## monoclinic Ge3Si3P8 (space group C2)
PET-MAD-S 1.6 (machine-learned potential) results
volume of the unit cell: 545.9 Å³
number of formula units Z: 2